DFT results

We ran a learned potential on AlMn₂Rh₄Si in No. 123 (pair: Al Si) and found that its lowest two-atom swap energy from a machine-learned potential is 0.00 eV and its relative energy of the lowest alternative ordering in a small cell (MLIP) is -3 meV/atom.